First-principles data

| crystal | theory | remark | ε_s |
|---|---|---|---|
| amorphous As40Ge20Te40 | r²SCAN | a learned potential made the glass | 19.751 |
| a-Al–Zr–O–N (38.5 at.% Al, 2.5 at.% Zr, 52 at.% O and 7.1 at.% N) | r²SCAN | a learned potential made the glass | 9.388 |